| Formula | Method | Remark | VBM of Cu2WS4 relative to MoSi2N4 [eV] |
|---|---|---|---|
| vertical MoSi2N4/Cu2WS4 heterostructure of monolayers | r²SCAN+rVV10 with HSE06 band edges | this method failed a lab check: barrier for holes | -0.398 |